According to r2SCAN, HfTi4Bi (C2/m) has a magnetic moment of 0.00 μB per formula unit.
According to r2SCAN, La2NiSrTe5 (P4/nmm, tetragonal) has a magnetic moment of 0.00 μB per formula unit.
At the r2SCAN+rVV10 level, GaSnS3Cl (R-3) shows a magnetic moment of 0.00 μB per formula unit.
At the r2SCAN+rVV10 level, PdV2Te4 (I41/amd) shows a magnetic moment of 0.00 μB per formula unit.
At the r2SCAN+rVV10 level, AlO6Sr2V (Fm-3m, cubic) shows a magnetic moment of 0.00 μB per formula unit.
According to r2SCAN+U+rVV10, Cl6CsNiSb (P312, trigonal) has a magnetic moment of 2.00 μB per formula unit.
According to PBE, BaSrTe2 (P63/mmc, hexagonal) has a magnetic moment of 0.00 μB per formula unit.
At the PBEsol level, Co2Ni3Pt2 (C2/m, monoclinic) shows a magnetic moment of 6.09 μB per formula unit.